Q: What does DFT (r2SCAN) give for CaRhSi in P4/nmm (no spin)?
A: The volumetric mass density is 4.85 g cm⁻³, the cohesion energy is 4.96 eV/atom and the total DOS at the Fermi energy is 0.45 per eV per atom.

Task: estimate the DFT (r2SCAN) result for InTaS2 in P-6m2.
Answer: volumetric mass density 7.13 g cm⁻³, E_compound − E_competing phases -25 meV per atom and total DOS at the Fermi energy 0.34 per eV per atom

Task: estimate the r2SCAN+rVV10 result for Zr2HS3Br3 in P1, no. 1.
Answer: volumetric mass density 3.72 g cm⁻³, E_compound − E_competing phases 41 meV per atom and cohesion energy 4.50 eV/atom

Task: estimate the DFT (r2SCAN) result for Ta3C2N in R-3m.
Answer: volumetric mass density 14.72 g cm⁻³, E_compound − E_competing phases 42 meV per atom, cohesion energy 8.18 eV/atom and total DOS at the Fermi energy 0.27 per eV per atom

Q: What does DFT (r2SCAN) give for the Cs-Na-Au compound Cs3NaAu4 in I-43m, no. 217?
A: The volumetric mass density is 6.81 g cm⁻³, the E_compound − E_competing phases is 113 meV per atom and the cohesion energy is 2.35 eV/atom.

Q: What does DFT (r2SCAN) give for thallium silver telluride (TlAgTe2) in I-4m2, no. 119?
A: The volumetric mass density is 7.15 g cm⁻³, the E_compound − E_competing phases is 58 meV per atom, the cohesion energy is 2.51 eV/atom and the total DOS at the Fermi energy is 0.08 per eV per atom.

Task: estimate the DFT-PBEsol result for brannerite-type zinc metavanadate.
Answer: volumetric mass density 4.45 g cm⁻³
When ZnV2O6 (C2) is measured, the density is 4.38 g/cm³ (single crystal, X-ray density).

Task: estimate the DFT (r2SCAN) result for Fe2O2F in C2/c.
Answer: volumetric mass density 4.99 g cm⁻³, E_compound − E_competing phases 30 meV per atom and cohesion energy 5.01 eV/atom

Task: estimate the r2SCAN+U result for Mn2TiO6H2 in C2/m, no. 12.
Answer: volumetric mass density 4.13 g cm⁻³

Task: estimate the DFT-PBE result for perovskite UBaS3.
Answer: volumetric mass density 5.55 g cm⁻³, E_compound − E_competing phases -3 meV per atom, cohesion energy 5.22 eV/atom and total DOS at the Fermi energy 0.97 per eV per atom
When it is measured, the density is 5.6 g/cm³ (GdFeO3 type, X-ray density, X-ray powder diffraction).

Task: estimate the DFT (r2SCAN) result for Ba13Ir2Zn4 in Immm.
Answer: volumetric mass density 4.58 g cm⁻³, cohesion energy 2.56 eV/atom and total DOS at the Fermi energy 0.70 per eV per atom

Q: What does DFT (r2SCAN) give for lithium lead lutetium oxide (LiPbLuO4) in Cc, no. 9?
A: The volumetric mass density is 8.90 g cm⁻³ and the cohesion energy is 5.08 eV/atom.

Task: estimate the DFT (r2SCAN) result for lithium gadolinium molybdenum oxide (LiGd2MoO6) in P-1, no. 2.
Answer: volumetric mass density 6.60 g cm⁻³, E_compound − E_competing phases 61 meV per atom and cohesion energy 6.20 eV/atom

Task: estimate the DFT (r2SCAN) result for rubidium manganese iron sulfide (RbMn2FeS4) in P2, no. 3.
Answer: volumetric mass density 2.93 g cm⁻³ and cohesion energy 4.00 eV/atom

Task: estimate the r2SCAN+rVV10 result for Cs2AuTlGe4 in Pmmn.
Answer: volumetric mass density 5.87 g cm⁻³, E_compound − E_competing phases 97 meV per atom and cohesion energy 3.14 eV/atom

Q: What does DFT (r2SCAN) give for barium platinum selenide (BaPt4Se6) in C2/m, no. 12?
A: The volumetric mass density is 8.48 g cm⁻³ and the cohesion energy is 4.41 eV/atom.

Task: estimate the DFT (r2SCAN) result for Nb2BC in Cmcm.
Answer: volumetric mass density 7.52 g cm⁻³, E_compound − E_competing phases 32 meV per atom, cohesion energy 7.40 eV/atom and total DOS at the Fermi energy 0.34 per eV per atom

Q: What does r2SCAN+rVV10 give for potassium trichlorostannate in Pnma, no. 62?
A: The volumetric mass density is 3.19 g cm⁻³, the E_compound − E_competing phases is 1 meV per atom and the cohesion energy is 3.33 eV/atom.

Task: estimate the DFT (r2SCAN) result for α-MnTe in P63/mmc.
Answer: volumetric mass density 6.19 g cm⁻³ and cohesion energy 3.31 eV/atom
Experiment gives MnTe (P63/mmc) a density of 6.14 g/cm³ (α, NiAs type, from older lattice constants, X-ray lattice constants) and a cohesive energy of 585 kJ/mol (heats of formation).

Q: What does r2SCAN+rVV10 give for potassium nickel phosphide (K4NiP2) in R-3m, no. 166?
A: The volumetric mass density is 2.04 g cm⁻³, the E_compound − E_competing phases is 32 meV per atom and the cohesion energy is 2.63 eV/atom.

Task: estimate the DFT (r2SCAN) result for strontium cerium nitride (SrCeN2) in P4/nmm, no. 129.
Answer: volumetric mass density 6.11 g cm⁻³, E_compound − E_competing phases 70 meV per atom and cohesion energy 5.17 eV/atom

Q: What does r2SCAN+U give for Ni2(BO3)F in Pna21?
A: The volumetric mass density is 4.89 g cm⁻³ and the E_compound − E_competing phases is 2 meV per atom.

Task: estimate the DFT-PBE result for barium rhodium palladium arsenide (BaRhPd4As3) in Cmcm, no. 63.
Answer: volumetric mass density 8.61 g cm⁻³, E_compound − E_competing phases -20 meV per atom, cohesion energy 4.11 eV/atom and total DOS at the Fermi energy 0.54 per eV per atom

Task: estimate the DFT (r2SCAN) result for aluminum orthoborate in C2/m, no. 12.
Answer: volumetric mass density 3.79 g cm⁻³, E_compound − E_competing phases 82 meV per atom and cohesion energy 6.54 eV/atom